First-principles data

HfPdCu in I4mm | OFR2 (remark: doubtful: it includes the strain energy of another functional's geometry) | formation energy: -0.54 eV per atom
TaCaO2N in Pmc21, 300 K | r2SCAN meta-GGA | median free path (heat carriers): 19 nm | median speed (heat carriers): 3.1 km/s | median lifetime (heat carriers): 6.1 ps